- AsSe2 [C2/m, #12]: r2SCAN+rVV10 in-plane electron effective mass 0.20 m₀, density of states effective mass for electrons 0.49 m₀, effective density of states at the conduction band edge at 300 K 8.7e+18 cm⁻³, energy difference between the first and second conduction bands 0.75 eV, hole eff. mass 0.45 m₀, in-plane hole effective mass 0.32 m₀